orthorhombic CaNb$_{15}$N$_{16}$ (Fmm2); DFT (r2SCAN); rigidity modulus: 194 GPa; E-modulus: 482 GPa
tetragonal ScSnTe (P4/nmm); DFT (r2SCAN); bulk modulus: 63 GPa
monoclinic Rb$_8$ZrMo$_6$O$_{24}$(110) slab (C2/m), top layer O, then Rb and 2 O; DFT (r2SCAN); filled surface-state level above E$_v$: 0.29 eV; direction-averaged surface stress (tensile positive): 0.1 N/m
Hf2VAl3 (P63/mmc); DFT (r2SCAN); ħω_p (intraband, unscreened): 1.67 eV; smallest eigenvalue of the unscreened plasma frequency tensor: 1.56 eV; energy of the lowest plasmon mode: 16.76 eV; solar absorptance α$_s$ (opaque): 43 %; luminous transmittance T$_{lum}$ for a 10 nm thin film: 20 %; hyperbolic bandwidth: 0.00 eV
monoclinic K$_2$Na$_2$ZrS$_3$Se (Cm); DFT (LDA); calculated E$_g$ (direct): 2.861 eV
trigonal Mg$_2$CdZn$_3$Te$_6$ (P3m1), (0001)-plane biaxial strain: +0.8%; DFT (PBEsol); wavenumber of the lowest-lying optical phonon at the Brillouin zone centre (negative if imaginary): 20.89 cm⁻¹
GaGeAsO6 (P42nm); DFT (r2SCAN); volume per atom: 9.4 Å³/atom
orthorhombic AlGeTe$_3$ (Cmc2$_1$); r²SCAN+rVV10; mean net atomic charge of Al from Bader analysis: 1.96 e; mean net atomic charge of Ge from Bader analysis: 0.48 e; mean net atomic charge of Te from Bader analysis: -0.81 e